Calculated properties

At the HSE06 with spin–orbit coupling level, the GaN/AlN interface (substrate: Al0.125Ga0.875N(0001)) shows a conduction-band edge of AlN above that of GaN of 1.37 eV, a computed bandgap of GaN of 3.24 eV and a computed bandgap of AlN of 5.15 eV. As measured, the interface of GaN with AlN has a conduction band offset of 2.05 eV (in size, along [0001]).